Simulation summary

Formula  Symmetry  Theory  Result
tetragonal Au-Zn-Al compound Au7ZnAl2  #139  r2SCAN meta-GGA  volume of the unit cell 354.2 Å³; number of atoms in the cell 20; volume per atom 17.71 Å³
moganite (SiO2)  -  r2SCAN meta-GGA  volume of the unit cell (Z = 12) 455.0 Å³
orthorhombic scandium tantalum nitride (Sc3TaN4)  #65  r2SCAN meta-GGA  unit-cell volume (Z = 2) 176.2 Å³
P3Te2S2  C2/m  PET-MAD-S 1.6 (machine-learned potential)  conventional cell volume 333.4 Å³; number of formula units Z 2
MgO  R3m  rigid-ion Morse (force field)  unit-cell volume (hexagonal axes) 290.8 Å³; number of atoms in the cell 24; volume per atom 12.12 Å³
tetragonal gold indium gallium telluride (Au2InGaTe4)  #121  DFT (PBEsol)  cell volume V 497.3 Å³; number of formula units Z 2; volume per atom 31.08 Å³
tetragonal lithium palladium hydride (Li3Pd2H4)  #139  r2SCAN meta-GGA  volume of the conventional unit cell 157.5 Å³; number of atoms in the cell 18; volume per atom 8.750 Å³
tetragonal ytterbium silicide (Yb5Si3)  #140  r2SCAN meta-GGA  unit cell volume (Z = 4) 778.9 Å³
tetragonal barium zinc phosphide (BaZn2P2)  #139  r2SCAN meta-GGA  conventional cell volume (Z = 2) 212.7 Å³
AlB2-type NbB2  P6/mmm  OFR2  cell volume V 27.57 Å³; number of formula units Z 1
orthorhombic cesium barium bromide (CsBaBr3)  #63  DFT (PBE)  conventional cell volume 907.0 Å³; number of atoms in the cell 20; volume per atom 45.35 Å³
tetragonal Fe-Pt-Ni compound Fe2PtNi  #139  EAM (force field)  unit cell volume (Z = 2) 94.25 Å³